Task: estimate the the study of a molecule's splitting in DFT (r2SCAN, on a path from the gas that only a learned potential relaxed) result for the (112̄1) surface of InMgTm in P6̄2m (remark: on the MgIn side of (11−21)).
Answer: energy barrier for dissociating gaseous H₂ on the surface (r²SCAN) 0 eV